Pt2AuSi4 (space group R-3m) / DFT (r2SCAN) / reflection dip wavelength λ_dip: 400 nm / reflectance at the dip: 40 %
K₂Mn₂O₁₅Si₄Zn₄ (space group Imm2) / r2SCAN+U / average Bader charge of K: 0.87 e / average Bader charge of Zn: 1.36 e / average Bader charge of Mn: 1.53 e / average Bader charge of Si: 3.31 e / average Bader charge of O: -1.56 e
Cr₂O₇Si₂ (space group C2/m) / r2SCAN+U / effective electron mass at 22° to the ab-plane normal: 1.9 m0 / me*[010]: 2.2 m0 / electron effective mass at 11° from [10−1]: 23 m0
LaCo2GeP (space group I4mm) / DFT (r2SCAN) / elastic shear modulus: 73.0 GPa / Young's modulus: 180 GPa / Poisson's coefficient ν: 0.23 / crystallographic density Dx: 7.33 g/cm3 / B: 107 GPa / universal anisotropic index: 0.84
Cr₃Fe₂MgO₈ (space group Cm) / r2SCAN+U / C44: 57.1 GPa / C55: 66.1 GPa / C66: 73.1 GPa / C15: -15.7 GPa / C25: 21.2 GPa / C35: 3.9 GPa
BiLa₃O₇ (space group Cmcm), conduction-band electrons / HSE06 + SOC / (S²σ/τ)_max at room temperature: 3.4 ×10¹⁰ W/(m K² s) / (S²σ/τ)_max at T = 600 K: 9.1 ×10¹⁰ W/(m K² s) / (S²σ/τ)_max at T = 900 K: 16 ×10¹⁰ W/(m K² s)
MgZrF6 (space group Fm-3m) / DFT (r2SCAN) / V/N: 15.9 Å³ per atom
BiS₃Sc(001) surface (space group Pnma) / DFT (r2SCAN) (remark: on (001), next to Bi and S) / r2SCAN E_act for surface dissociation of H₂ (gas-phase initial state): 1.666 eV / dissociation barrier of adsorbed H₂ (r2SCAN): 1.72 eV / r2SCAN saddle-point energy for H₂ dissociation: 1.67 eV / DFT-r2SCAN energy of side-by-side H₂ dissociation products: 1.35 eV
Ba2Pt4Ga3Al (space group P-4m2) / DFT (r2SCAN) / ε2^inter(3 eV): 6.9 / ε2^inter(5 eV): 5.5
HfMg₂N₄Zr (space group P2/m) / DFT (r2SCAN) / energy above the convex hull: 13 meV atom⁻¹ / cohesive energy: 5.96 eV per atom / crystallographic density Dx: 6.85 g/cm3 / ΔHf (incl. SOC): -1.631 eV per atom
Ga₃S₆Ti (space group P-31m), double counting: fixed, bands: pbesol, kelvin: 600 / PBEsol+DMFT at 600 K with a fixed double counting / percentage of magnetic-ion-derived states at the poorer edge of the DMFT gap Eg, reported as 0 if Eg is zero or set by a wide band: 0.00 %
GaZn₂Zr₂ (space group P4/mbm) / DFT (r2SCAN) / average Bader charge of Zr: 1.32 e / average Bader charge of Zn: -0.97 e / average Bader charge of Ga: -0.70 e
Mo3Rh6Pt (space group P21/m) / DFT (r2SCAN) / nearest-neighbour Mo–Rh distance: 2.66 Å / dNN(Rh–Rh): 2.68 Å / nearest-neighbour Rh–Pt distance: 2.71 Å
AlAs₃Sr₃ (space group Cmce), conduction-band electrons / HSE06 + SOC / (S²σ/τ)_max at room temperature: 4.0 ×10¹⁰ W/(m K² s) / (S²σ/τ)_max at T = 600 K: 12 ×10¹⁰ W/(m K² s) / (S²σ/τ)_max at T = 900 K: 22 ×10¹⁰ W/(m K² s)
Mg₂SSe (space group R-3m), hole carriers / r2SCAN + SOC / (S²σ/τ)_max at room temperature: 5.5 ×10¹⁰ W/(m K² s) / (S²σ/τ)_max at T = 600 K: 19 ×10¹⁰ W/(m K² s) / (S²σ/τ)_max at T = 900 K: 39 ×10¹⁰ W/(m K² s)
InAsSe3 (space group C2/m) / r2SCAN + SOC (remark: The undoped crystal's own electrons and holes change the coefficient by 10 μV/K or more up to 10¹⁹ per cm³ at 600 K and up to 10²⁰ at 900 K, and the second set's often at heavier doping and lower temperature too. Those values, of which some even have their sign reversed, hang on the gap, and on giving electrons and holes the same relaxation time. r2SCAN usually makes a gap too narrow. HSE06 gives these bands a gap of 0.87 eV) / 300 K conductivity-to-relaxation-time ratio (undoped): 0.0015 ×10¹⁸ per Ω m s / 600 K conductivity-to-relaxation-time ratio (undoped): 0.22 ×10¹⁸ per Ω m s / 900 K conductivity-to-relaxation-time ratio (undoped): 1.3 ×10¹⁸ per Ω m s